Calculated properties

Mg3Sn2P4Po in No. 1
functional: r2SCANh
unit cell volume (Z = 1): 267.8 Å³
volume per atom: 26.78 Å³

Sc4Zn3Ge in No. 166
functional: DFT-r2SCAN
unit cell volume (hexagonal axes): 441.4 Å³
number of formula units Z: 3

Li2Mn3NbO8 in No. 12
functional: DFT-PBE
unit cell volume (Z = 2): 309.6 Å³

MgZn2HgTe4 in No. 82
functional: DFT-PBEsol
unit cell volume: 490.7 Å³
number of atoms in the cell: 16

Ga3InP3As in No. 1
functional: GFN1-xTB (tight binding)
unit cell volume (8 atoms): 186.8 Å³

C10H5ClF2N2OS in No. 2
functional: rVV10
unit cell volume: 511.9 Å³
number of atoms in the cell: 44

fluorite-type PtIn2
functional: N12
unit cell volume: 260.8 Å³
number of formula units Z: 4

LaO in Fm-3m
functional: MACE-MPA-0 (machine-learned potential)
unit cell volume: 132.7 Å³
number of formula units Z: 4